Simulation summary

At the HSE06 hybrid DFT level, Pb3CuSbSe5 (P3m1) shows a unit cell volume (Z = 1) of 270.3 Å³. At the DFT (PBE) level, KAuS₅ (Ibam, no. 72) shows a unit cell volume (56 atoms) of 1556 Å³. At the r2SCAN+SOC level, RhZn2Al (I-4m2) shows a unit cell volume (Z = 2) of 109.1 Å³. At the r2SCAN meta-GGA level, Cd3Zn2SSe4 (R3m) shows a unit cell volume (hexagonal axes) of 770.1 Å³, a number of formula units Z of 3 and a volume per atom of 25.67 Å³. According to BLYP, D022 VNi₃ has a unit cell volume of 93.83 Å³, a number of atoms in the cell of 8 and a volume per atom of 11.73 Å³. According to PET-OMat-S (machine-learned potential), CoV (Pm3̄m, no. 221) has a unit cell volume of 24.35 Å³ and a number of atoms in the cell of 2. At the optB88-vdW level, antifluorite dimagnesium germanide (Fm3̄m, no. 225) shows a unit cell volume of 264.9 Å³, a number of formula units Z of 4 and a volume per atom of 22.08 Å³. According to vdW-DF3-opt2, La4NCl5 (C2/m) has a unit cell volume of 521.0 Å³, a number of atoms in the cell of 20 and a volume per atom of 26.05 Å³. At the r2SCAN meta-GGA level, PbGeF₈ (C2/m, no. 12) shows a unit cell volume of 276.2 Å³ and a number of atoms in the cell of 20. At the DFT-LDA level, Li2SbNbO6 (R3) shows a unit cell volume (hexagonal axes) of 307.7 Å³, a number of formula units Z of 3 and a volume per atom of 10.26 Å³. At the optB86b-vdW level, HfRhPtSi (I4̄m2, no. 119) shows a unit cell volume of 123.3 Å³ and a number of formula units Z of 2. According to r2SCAN+rVV10, Ta₁₁W₃Pt₂Se₂ (P4mm, no. 99) has a unit cell volume of 315.5 Å³ and a number of formula units Z of 1. According to optPBE-vdW, SrCu₂Te₂ (Fmmm, no. 69) has a unit cell volume of 502.6 Å³ and a number of atoms in the cell of 20. At the r2SCAN meta-GGA level, Li2LuYSe4 (P2/m) shows a unit cell volume (Z = 1) of 181.4 Å³ and a volume per atom of 22.68 Å³. At the r2SCAN meta-GGA level, sodium digermanate (Na₂Ge₂O₅) (P2₁/c, no. 14) shows a unit cell volume (Z = 4) of 506.9 Å³. According to r2SCAN+U, manganochromite (manganese(II) chromite) has a unit cell volume (Z = 8) of 603.7 Å³. According to mBEEF, Pd₇Au (Fm3̄m, no. 225) has a unit cell volume (Z = 4) of 479.8 Å³. At the r2SCAN+rVV10 level, Cd16O3S13 (P-4m2) shows a unit cell volume of 734.1 Å³ and a number of formula units Z of 1. According to MACE-MPA-0+D3(BJ) (machine-learned potential), SnGeSi₂O₈ (P1, no. 1) has a unit cell volume of 183.4 Å³ and a number of formula units Z of 1. According to r2SCAN meta-GGA, Hg₅Cu₃ (P4/mmm, no. 123) has a unit cell volume (8 atoms) of 145.1 Å³. According to r2SCAN meta-GGA, CdSbTe₂Cl (C2/m, no. 12) has a unit cell volume of 640.3 Å³, a number of formula units Z of 4 and a volume per atom of 32.01 Å³. According to SevenNet-l3i5 (machine-learned potential), Ta₂NbIr (P4₂/mmc, no. 131) has a unit cell volume of 139.5 Å³ and a number of atoms in the cell of 8. At the r2SCAN meta-GGA level, Mn2Sn (C2/m) shows a unit cell volume of 105.8 Å³, a number of formula units Z of 2 and a volume per atom of 17.64 Å³. According to HSE12s, Fe₄CoNi (P2/m, no. 10) (remark: doubtful) has a unit cell volume (6 atoms) of 75.02 Å³. According to DFT (PBEsol), ScTi₅ (P6̄2m, no. 189) has a unit cell volume (6 atoms) of 105.8 Å³. At the PBE+U level, GdFe₆Ga₂Al₄ (Immm, no. 71) shows a unit cell volume of 369.2 Å³ and a number of formula units Z of 2. At the optB86b-vdW level, alpha-AuSe (C2/m) shows a unit cell volume of 377.6 Å³ and a number of formula units Z of 8. At the r2SCAN+rVV10 level, PbSn₃S₆ (P2₁/m, no. 11) shows a unit cell volume of 485.0 Å³ and a number of atoms in the cell of 20. At the rVV10 level, SbS2 (C2/m) shows a unit cell volume of 291.9 Å³, a number of atoms in the cell of 12 and a volume per atom of 24.33 Å³. At the r2SCAN+rVV10 level, Ba₂SiTe₂Se₂ (P2₁/m, no. 11) shows a unit cell volume (14 atoms) of 465.4 Å³ and a volume per atom of 33.24 Å³. According to MACE-MPA-0 (machine-learned potential), TiVSi (P4/nmm) has a unit cell volume of 85.89 Å³, a number of atoms in the cell of 6 and a volume per atom of 14.31 Å³. According to PBE+U, V₂Ti₂O₇ (Ima2, no. 46) has a unit cell volume of 544.3 Å³ and a number of atoms in the cell of 44.